Simulation summary

* monoclinic PbSn2WSe5 [Pc, monoclinic]: HSE06+D3 net moment per formula unit 0.00 μB